{"compound": "orthorhombic YMoO₃", "space_group": "Pnma, no. 62", "method": "r2SCAN+U", "spontaneous magnetization [T]": 0.00, "energy of the lowest non-ferromagnetic order relative to the ferromagnetic state [meV per magnetic atom]": -59}
{"compound": "Ni6Cu5Sn", "space_group": "Cmmm", "method": "DFT (r2SCAN)", "spontaneous magnetization [T]": 0.037, "degree of spin polarisation at the Fermi energy [%]": -14}
{"compound": "cubic CoInCr₄Se₈", "space_group": "F4̄3m, no. 216", "method": "DFT (r2SCAN)", "spontaneous magnetization [T]": 0.38}
{"compound": "hureaulite (Mn₅(HPO₄)₂(PO₄)₂·4H₂O)", "method": "r2SCAN+U", "spontaneous magnetization [T]": 0.15}
{"compound": "Sc2FeNiGa4", "space_group": "Amm2", "method": "DFT (r2SCAN)", "spontaneous magnetization [T]": 0.20, "degree of spin polarisation at the Fermi energy [%]": -26}
{"compound": "trigonal K₃Na₂TlF₉", "space_group": "P3̄m1, no. 164", "method": "DFT (r2SCAN)", "spontaneous magnetization [T]": 0.048, "degree of spin polarisation at the Fermi energy [%]": -95}
{"compound": "cubic Mg₃Zr₃N", "space_group": "Fd3̄m, no. 227", "method": "DFT (r2SCAN)", "spontaneous magnetization [T]": 0.090, "degree of spin polarisation at the Fermi energy [%]": -17}
{"compound": "monoclinic Rb₃Ba₂US₆", "space_group": "C2/m, no. 12", "method": "r2SCAN+rVV10", "spontaneous magnetization [T]": 0.031}
{"compound": "K3Pb2US6", "space_group": "C2/m", "method": "r2SCAN+rVV10", "spontaneous magnetization [T]": 0.036}
{"compound": "tetragonal Mg₂MnPd₆", "space_group": "P4₂/mnm, no. 136", "method": "DFT (r2SCAN)", "spontaneous magnetization [T]": 0.39, "degree of spin polarisation at the Fermi energy [%]": -7}
{"compound": "orthorhombic NiPtCu₃", "space_group": "Pnma, no. 62", "method": "DFT (r2SCAN)", "spontaneous magnetization [T]": 0.10, "degree of spin polarisation at the Fermi energy [%]": -46}
{"compound": "monoclinic Li₃Ca₂IrO₆", "space_group": "C2/m, no. 12", "method": "DFT (r2SCAN)", "spontaneous magnetization [T]": 0.17}
{"compound": "orthorhombic Pd₁₄PtBi", "space_group": "Amm2, no. 38", "method": "DFT (r2SCAN)", "spontaneous magnetization [T]": 0.16, "degree of spin polarisation at the Fermi energy [%]": -53}
{"compound": "rhombohedral Rb₄Ce₃BiS₈", "space_group": "R3̄m, no. 166", "method": "r2SCAN+rVV10", "spontaneous magnetization [T]": 0.025}
{"compound": "monoclinic LiTlNpBr₅", "space_group": "C2/c, no. 15", "method": "r2SCAN+rVV10", "spontaneous magnetization [T]": 0.17}
{"compound": "Y4Fe2InGe4", "space_group": "C2/m", "method": "DFT (r2SCAN)", "spontaneous magnetization [T]": 0.26, "degree of spin polarisation at the Fermi energy [%]": -26}
{"compound": "cubic TiCrMn₂", "space_group": "Fm3̄m, no. 225", "method": "DFT (r2SCAN)", "spontaneous magnetization [T]": 0.20, "degree of spin polarisation at the Fermi energy [%]": -29}
{"compound": "rhombohedral Mn₃Cr₃Se₈", "space_group": "R3̄m, no. 166", "method": "DFT (r2SCAN)", "spontaneous magnetization [T]": 0.88, "degree of spin polarisation at the Fermi energy [%]": 100}
{"compound": "monoclinic Ce₂Si₂O₇", "method": "r2SCAN+U", "spontaneous magnetization [T]": 0.15}
{"compound": "monoclinic TlCeBr₄", "space_group": "C2/c, no. 15", "method": "r2SCAN+U", "spontaneous magnetization [T]": 0.051}
{"compound": "Ba4FeOs2O12", "space_group": "R-3m", "method": "DFT (r2SCAN)", "spontaneous magnetization [T]": 0.090, "degree of spin polarisation at the Fermi energy [%]": -100}
{"compound": "rhombohedral AcPuTe₂", "space_group": "R3̄m, no. 166", "method": "r2SCAN+rVV10", "spontaneous magnetization [T]": 0.50, "degree of spin polarisation at the Fermi energy [%]": 36}
{"compound": "tetragonal Sc₄CoPt₃", "space_group": "I4/mmm, no. 139", "method": "DFT (r2SCAN)", "spontaneous magnetization [T]": 0.11, "degree of spin polarisation at the Fermi energy [%]": 5}
{"compound": "hexagonal NaAmO₂(CO₃)", "space_group": "P6₃/mmc, no. 194", "method": "DFT (r2SCAN)", "spontaneous magnetization [T]": 0.45}
{"compound": "LaZrGe", "space_group": "I4/mmm", "method": "DFT (r2SCAN)", "spontaneous magnetization [T]": 0.24, "degree of spin polarisation at the Fermi energy [%]": 16}
{"compound": "SrFe4P12", "space_group": "Im-3", "method": "DFT (r2SCAN)", "spontaneous magnetization [T]": 0.078, "degree of spin polarisation at the Fermi energy [%]": -79}
{"compound": "Au3O4", "space_group": "P21/c", "method": "DFT (r2SCAN)", "spontaneous magnetization [T]": 0.068, "degree of spin polarisation at the Fermi energy [%]": -1}
{"compound": "triclinic Fe₃TiO₆", "space_group": "P1, no. 1", "method": "r2SCAN+U", "spontaneous magnetization [T]": 0.45}
{"compound": "cubic Ni₃PtO", "space_group": "Pm3̄m, no. 221", "method": "DFT (r2SCAN)", "spontaneous magnetization [T]": 0.22, "degree of spin polarisation at the Fermi energy [%]": -20}
{"compound": "Ag(BF4)2", "space_group": "C2/m", "method": "r2SCAN+rVV10", "spontaneous magnetization [T]": 0.095}
{"compound": "triclinic AuTc(PO₄)₂", "space_group": "P1̄, no. 2", "method": "DFT (r2SCAN)", "spontaneous magnetization [T]": 0.15}
{"compound": "hexagonal ScAgGa", "space_group": "P6̄m2, no. 187", "method": "DFT (r2SCAN)", "spontaneous magnetization [T]": 0.056, "degree of spin polarisation at the Fermi energy [%]": 39}